amorphous Hf18.18La18.18O63.64, Ta-for-Hf substitution (Ta_Hf), mean over sites / r²SCAN (remark: the same calculation in HSE06 failed its lab check; a learned potential made the glass) / (0/+1) thermodynamic transition level above the valence band edge: 3.63 eV / (-1/0) thermodynamic transition level above the valence band edge: 3.64 eV / (-1/+1) thermodynamic transition level above the valence band edge: 3.64 eV
Ru3Al2Si3 (space group #2), B-for-Si substitution (B_Si), site 2i at 0.27 0.03 0.52 / r2SCAN with HSE06 band edges / (-1/0) thermodynamic transition level above the valence band edge: 0.00 eV / (-1/0) thermodynamic transition level below the conduction band edge: 0.60 eV
amorphous O60Y40, holes trapped by the film itself, mean over sites / r²SCAN (remark: the same calculation in HSE06 failed its lab check; a learned potential made the glass) / (+1/+2) thermodynamic transition level above the valence band edge: 0.49 eV / (0/+1) thermodynamic transition level above the valence band edge: 0.22 eV / (0/+2) thermodynamic transition level above the valence band edge: 0.36 eV
TlAlSiO4 (space group #62), missing Tl atom (V_Tl) / HSE06 (remark: further charges may be stable) / (-1/0) thermodynamic transition level above the valence band edge: 0.82 eV / (-1/0) thermodynamic transition level below the conduction band edge: 4.00 eV
SrCaF4 (space group R-3m), Ca vacancy / r2SCAN with HSE06 band edges (remark: further charges may be stable) / (-2/-1) thermodynamic transition level above the valence band edge: 3.54 eV / (-2/-1) thermodynamic transition level below the conduction band edge: 5.50 eV
Sn5(BF4)F9 (space group P21/c), Ge on B's site / r2SCAN+rVV10 with HSE06 band edges / (0/+1) thermodynamic transition level above the valence band edge: 1.82 eV / (0/+1) thermodynamic transition level below the conduction band edge: 3.11 eV / (-1/0) thermodynamic transition level above the valence band edge: 1.93 eV / (-1/0) thermodynamic transition level below the conduction band edge: 3.00 eV
wurtzite-stannite Cu2CdGeS4 (space group #31), Al-for-Ge substitution (Al_Ge) / r2SCAN with HSE06 band edges / (-1/0) thermodynamic transition level above the valence band edge: 0.09 eV / (-1/0) thermodynamic transition level below the conduction band edge: 1.59 eV
BaCa(CO3)2 (space group P21/m), La on Ba's site / HSE06 / (-1/+1) thermodynamic transition level above the valence band edge: 4.89 eV / (-1/+1) thermodynamic transition level below the conduction band edge: 1.83 eV / (-2/-1) thermodynamic transition level above the valence band edge: 6.16 eV / (-2/-1) thermodynamic transition level below the conduction band edge: 0.56 eV / (-3/-2) thermodynamic transition level above the valence band edge: 6.28 eV / (-3/-2) thermodynamic transition level below the conduction band edge: 0.44 eV
CdGa4P4S (space group #160), P-on-S antisite defect (P_S) / r2SCAN with HSE06 band edges / (-1/0) thermodynamic transition level above the valence band edge: 0.06 eV / (-1/0) thermodynamic transition level below the conduction band edge: 2.30 eV
BaTe2F10 (space group C2/c), interstitial H / DD-RSH-CAM (remark: further charges may be stable) / (-1/+1) thermodynamic transition level above the valence band edge: 5.72 eV / (-1/+1) thermodynamic transition level below the conduction band edge: 3.36 eV
Sr3AlAs3 (space group #64), As-on-Al antisite defect (As_Al) / HSE06 / (-2/-1) thermodynamic transition level above the valence band edge: 1.34 eV / (-2/-1) thermodynamic transition level below the conduction band edge: 0.25 eV
amorphous La2Si2O7, N on O's site, mean over sites / HSE06 (remark: this method failed its lab check; a learned potential made the glass) / (0/+1) thermodynamic transition level above the valence band edge: 1.86 eV / (0/+1) thermodynamic transition level below the conduction band edge: 3.98 eV / (-1/0) thermodynamic transition level above the valence band edge: 2.11 eV / (-1/0) thermodynamic transition level below the conduction band edge: 3.72 eV / (-1/+1) thermodynamic transition level above the valence band edge: 1.99 eV / (-1/+1) thermodynamic transition level below the conduction band edge: 3.85 eV
antifluorite Mg2Ge, Pm-for-Mg substitution (Pm_Mg) / HSE06 (remark: 4f levels left out) / (0/+1) thermodynamic transition level above the valence band edge: 0.51 eV / (0/+1) thermodynamic transition level below the conduction band edge: 0.00 eV
Hg2BeTe3 (space group #36), Hg-on-Te antisite defect (Hg_Te), site 4a at 0 0.37 0.84 / r2SCAN+rVV10 with HSE06 band edges (remark: further charges may be stable) / (0/+2) thermodynamic transition level above the valence band edge: 0.40 eV / (0/+2) thermodynamic transition level below the conduction band edge: 0.82 eV / (-2/0) thermodynamic transition level above the valence band edge: 0.94 eV / (-2/0) thermodynamic transition level below the conduction band edge: 0.28 eV
alpha-FeP4 (space group P21/c), Si on P's site, site 4e at 0.49 0.22 0.97 / r2SCAN with HSE06 band edges / (-1/0) thermodynamic transition level above the valence band edge: 0.79 eV / (-1/0) thermodynamic transition level below the conduction band edge: 1.26 eV
Sr2CaP2 (space group #72), C-for-P substitution (C_P) / HSE06 / (+2/+3) thermodynamic transition level above the valence band edge: 0.08 eV / (+2/+3) thermodynamic transition level below the conduction band edge: 1.89 eV / (0/+2) thermodynamic transition level above the valence band edge: 0.43 eV / (0/+2) thermodynamic transition level below the conduction band edge: 1.54 eV / (-1/0) thermodynamic transition level above the valence band edge: 1.04 eV / (-1/0) thermodynamic transition level below the conduction band edge: 0.92 eV